Crystal	Space group	Case	Theory	Result
KAcSiSe4	P21	-	hybrid DFT (HSE06)	theoretical band gap 3.08 eV
ordered Cs0.75Li0.25Pb	Cmcm	-	hybrid DFT (HSE06)	theoretical least direct gap 0.89 eV
L12 TiPt3	Pm-3m	double counting: fixed, kelvin: 600	PBEsol+DMFT at 600 K with a fixed double counting	magnetic ions' share of the states at the poorer edge of the gap by DMFT, taken as 0 if there is no gap or a wide band sets it 0.0 %
Bi3NF6	Pbcm	compare: mixture	RPBE against the same mixture	energy in RPBE above the mixture of its competing phases 147 meV per atom
ordered Sc0.5In0.5N	P-4m2	-	DFT-PBEsol	lattice constant a 3.494 Å; lattice constant c 4.834 Å; density 5.284 g/cm³; mean distance to the nearest neighbour 2.107 Å; shortest distance from N to its first shell of neighbours 2.088 Å; longest distance from N to its first shell of neighbours 2.162 Å
KI5O13	C2	-	r²SCAN+rVV10	density 4.93 g/cm³; cohesive energy 2.84 eV/atom
Mn3CAs	I4/mcm	-	DFT (r2SCAN)	density 6.82 g/cm³; cohesive energy 4.22 eV/atom; states at Fermi level 0.386 per eV per atom
RbNbWO6	Imma	-	hybrid DFT (HSE06)	theoretical band gap 4.10 eV